We ran PET-MAD-S 1.6 (machine-learned potential) on Zr₂WSiGe [P2/m, monoclinic] (SL with (m, n) = (4, 4)) and found that its bulk modulus B is 151 GPa.

We ran DFT-r2SCAN on Ba3NbO6 [P1] and found that its bulk modulus B is 84 GPa.

When YRuB₄ [Pbam, orthorhombic] is calculated with DFT-r2SCAN, the bulk modulus B is 231 GPa.

We ran DFT-r2SCAN on La₃Au₂Al₇ [R-3m, rhombohedral] and found that its bulk modulus B is 85 GPa.

When (CH4)(S8) [P4/n] is calculated with r²SCAN+rVV10, the bulk modulus B is 10 GPa.

We ran DFT-r2SCAN on Sc₃RuPt₂Ge₃ [Amm2, orthorhombic] and found that its bulk modulus B is 157 GPa.

We ran DFT-PBEsol on ScAl₄P₃Se₃ [Pmm2, orthorhombic] and found that its bulk modulus B is 50 GPa.

When MgAu7 [I4/mmm] is calculated with DFT-r2SCAN, the bulk modulus B is 141 GPa.